## intermetallic Mg2Ni3Sn (P63/mmc, hexagonal)
DFT-r2SCAN results
intensity reflection coefficient at 450 nm: 50 %
intensity reflection coefficient at 550 nm: 50 %
intensity reflection coefficient at 633 nm: 58 %
intensity reflection coefficient at 650 nm: 60 %

## barium lanthanum titanium oxide (Ba2LaTi3O9) (Cmmm, orthorhombic)
r²SCAN+U results
G-modulus: 104 GPa
elastic modulus (E): 264 GPa
Poisson ratio: 0.26
mass density: 6.16 g/cm3
bulk modulus B: 185 GPa
A^U: 0.02